First-principles data

As$_{4}$GeMg$_{2}$Si in I$\bar{4}$2m was studied in BEEF-vdW, where its unit-cell volume (16 atoms) equals 401.1 Å³ and its volume per atom equals 25.07 Å³. MnV$_{4}$ in I4/m was studied in r²SCAN, where its cell volume V equals 125.7 Å³, its number of formula units Z equals 2 and its volume per atom equals 12.57 Å³. Within HSE, Br$_{2}$ClCs$_{3}$ in P$\bar{3}$m1 is found to have a volume of the unit cell (Z = 1) of 285.4 Å³. Within SevenNet-l3i5+D3(BJ) (machine-learned potential), BaSrZr2O6 in Amm2 is found to have a unit cell volume of 297.3 Å³ and a number of formula units Z of 2. Pd$_{3}$S in Cmcm was studied in r²SCAN, where its cell volume equals 252.5 Å³ and its number of formula units Z equals 4. Within r²SCAN, CuIn$_{3}$K$_{2}$Se$_{6}$ in C2/c is found to have a cell volume of 2834 Å³ and a number of atoms in the cell of 96. HgPb$_{2}$Se$_{2}$SnTe$_{2}$ in P2/m was studied in r²SCAN, where its unit cell volume (8 atoms) equals 241.5 Å³. Y4AlGa3O12 in P-1 was studied in MACE-MPA-0+D3(BJ) (machine-learned potential), where its volume of the conventional unit cell (20 atoms) equals 219.2 Å³ and its volume per atom equals 10.96 Å³. Within r²SCAN+rVV10, thallium iodide (TlI) in P6$_{3}$/mmc is found to have a conventional cell volume (Z = 4) of 338.2 Å³. Within r²SCAN, Mn$_{2}$NiPd$_{5}$ in I4/mmm is found to have a volume of the conventional unit cell of 228.6 Å³, a number of atoms in the cell of 16 and a volume per atom of 14.29 Å³. nickel arsenic sulfide (NiAsS) in Pmn2$_{1}$ was studied in GGA-PBEsol, where its unit cell volume (6 atoms) equals 91.31 Å³. Within HISS, Ni$_{2}$RuW in P4/mmm is found to have a unit cell volume of 48.75 Å³ and a number of atoms in the cell of 4. Within r²SCAN, HgO$_{3}$Sr$_{2}$ in R$\bar{3}$m is found to have a cell volume V (hexagonal axes, 18 atoms) of 344.0 Å³. Cl$_{6}$Cs$_{2}$HgPb in Fm$\bar{3}$m was studied in GGA-PBEsol, where its cell volume V (Z = 4) equals 1283 Å³. Within SevenNet-l3i5 (machine-learned potential), La$_{2}$PdRh$_{2}$Sn$_{3}$ in Amm2 is found to have a volume of the unit cell of 381.4 Å³ and a number of formula units Z of 2. Cu$_{32}$Hg$_{15}$O$_{64}$Sn in I$\bar{4}$ was studied in r²SCAN+U, where its unit cell volume (Z = 2) equals 2464 Å³. Within r²SCAN, NaLiNb2Se4 in P-3m1 is found to have a unit cell volume of 154.0 Å³ and a number of formula units Z of 1. Within PET-OMat-S (machine-learned potential), Al$_{2}$InN$_{3}$Zr$_{6}$ in Cmcm is found to have a conventional cell volume of 814.0 Å³ and a number of atoms in the cell of 48. Within r²SCAN+D3, trinickel tetrasulfide (Ni$_{3}$S$_{4}$) in Fd$\bar{3}$m (remark: D3 may have made this false) is found to have a cell volume of 822.6 Å³, a number of atoms in the cell of 56 and a volume per atom of 14.69 Å³. Within r²SCAN, H$_{2}$KN in Cm is found to have a volume of the conventional unit cell of 109.7 Å³ and a number of atoms in the cell of 8. Y3Ru in Pnma was studied in LAK, where its conventional cell volume equals 449.8 Å³, its number of formula units Z equals 4 and its volume per atom equals 28.11 Å³. Within PET-OMat-S (machine-learned potential), AlIn$_{7}$P$_{8}$ in P$\bar{4}$2m is found to have a cell volume of 410.2 Å³, a number of formula units Z of 1 and a volume per atom of 25.63 Å³. Within r²SCAN, Ti2CrN3 in Immm is found to have a cell volume of 111.6 Å³ and a number of formula units Z of 2. AuCuInGaTeSe3 in P1 was studied in HSE, where its volume of the unit cell (Z = 1) equals 209.6 Å³.